Computed values

| formula | symmetry | case | theory | theoretical energy gap [eV] |
|---|---|---|---|---|
| In2WO6 | P212121 | - | DFT-HSE06 | 4.19 |
| orthorhombic NiPt4RuSi4 | Amm2, orthorhombic | uniaxial strain ε = +1% along [100] | r2SCAN+SOC | 0.00 |